W-Fe compound WFe (Cmmm, #65) / EAM (force field) / unit-cell volume (4 atoms): 55.31 Å³